DFT results

Within r2SCAN+SOC, holes in BaMg2Si2 (I4/mmm) (remark: The undoped crystal's own electrons and holes change the coefficient by 10 μV/K or more up to 10²¹ per cm³ at 300 K, up to 10²¹ at 600 K and up to 10²¹ at 900 K, and the second set's often at heavier doping and lower temperature too. Those values, of which some even have their sign reversed, hang on the overlap, and on giving electrons and holes the same relaxation time. r2SCAN can close a real gap. HSE06 gives these bands no gap) is found to have a Seebeck coefficient at 300 K (doping 1e+18 per cm³) of 2 μV/K, a Seebeck coefficient at 300 K (doping 1e+19 per cm³) of 2 μV/K, a Seebeck coefficient at 300 K (doping 1e+20 per cm³) of 4 μV/K and a Seebeck coefficient at 300 K (doping 1e+21 per cm³) of 11 μV/K.

Y2Co3Al9 (Cmcm, orthorhombic) was studied in r2SCAN meta-GGA, where its interband ε2 (3 eV) equals 22 and its interband ε2 (5 eV) equals 11.

Cs2AuBi (Cmcm, orthorhombic) (-3% biaxial strain parallel to (100)) was studied in GLLB-SC, where its calculated band gap equals 2.22 eV.

Within r2SCAN+rVV10 shifted to the HSE06 gap, C15H16N2O5 (P21) is found to have a refractive index at 589 nm (along b) of 1.60, a refractive index at 589 nm (nearly perpendicular to the bc plane) of 1.85 and a refractive index at 589 nm (at 4° from c) of 2.01.